First-principles data

When Na2CuAs (Cmcm) (bands: hse06, direction: fastest, kelvin: 300, field: 100, length: 50, deformation: 2.2) is calculated with ensemble Monte Carlo (on r2SCAN's valleys corrected by HSE06, with an input set by hand) (remark: with an input chosen by hand, with imaginary phonons left out), the maximum drift velocity of electrons is 0.88 10⁷ cm/s, the field at which electrons reach 90% of their maximum velocity is 47 kV/cm, the field at the electrons' peak velocity is 72 kV/cm, the fall of the electrons' velocity between the field of its maximum and twice that field is 21 %, the drift velocity of electrons at 100 kV/cm is 0.82 10⁷ cm/s and the mean energy of electrons at 100 kV/cm is 0.253 eV. We ran ensemble Monte Carlo (on r2SCAN's valleys corrected by HSE06) on Ag2CdSiSe3S (P1) (bands: hse06, direction: fastest, kelvin: 300, field: 100, length: 50) and found that its maximum drift velocity of electrons is 1.52 10⁷ cm/s, its field at which electrons reach 90% of their maximum velocity is 29 kV/cm, its field at the electrons' peak velocity is 38 kV/cm, its fall of the electrons' velocity between the field of its maximum and twice that field is 32 %, its drift velocity of electrons at 100 kV/cm is 0.85 10⁷ cm/s and its mean energy of electrons at 100 kV/cm is 0.838 eV.